{"compound": "Co3Fe2Pd2", "space_group": "C2/m, No. 12", "method": "MACE-MPA-0 (machine-learned potential)", "unit-cell volume [Å³]": 179.1, "number of formula units Z": 2}
{"compound": "Pd2FeAu", "space_group": "P4/mmm", "method": "DFT-PBEsol", "cell volume V [Å³]": 57.99, "number of formula units Z": 1, "volume per atom [Å³]": 14.50}
{"compound": "TbMgCo4", "space_group": "F-43m", "method": "DFT-r2SCAN", "cell volume V (24 atoms) [Å³]": 345.4, "volume per atom [Å³]": 14.39}
{"compound": "GeSi7", "space_group": "I-42m", "method": "DFT-PBEsol", "cell volume V [Å³]": 325.7, "number of formula units Z": 2}
{"compound": "SiPCl", "space_group": "P63", "method": "DFT-r2SCAN", "cell volume (18 atoms) [Å³]": 499.3}
{"compound": "Pb4Se4SnTe", "space_group": "R3m, No. 160", "method": "optB86b-vdW", "unit-cell volume (hexagonal axes, 30 atoms) [Å³]": 890.4, "volume per atom [Å³]": 29.68}
{"compound": "ordered W0.25Mo0.75Se2", "space_group": "P-6m2, No. 187", "method": "GFN1-xTB (tight binding)", "remark": "doubtful: it relaxed to a cell whose proportions differ from the given one's by over 8%", "unit cell volume [Å³]": 236.9, "number of atoms in the cell": 12}
{"compound": "Hf2Te3", "space_group": "R-3, No. 148", "method": "r²SCAN+rVV10", "volume of the unit cell (hexagonal axes, Z = 6) [Å³]": 827.1, "volume per atom [Å³]": 27.57}